Simulation summary

Within PBE+D3(BJ), Mg3S2Se (P-3m1, No. 164) is found to have a cell volume V of 107.9 Å³ and a number of formula units Z of 1. NiAl5 (P-3m1) was studied in HSE06, where its unit cell volume (Z = 1) equals 89.66 Å³ and its volume per atom equals 14.94 Å³.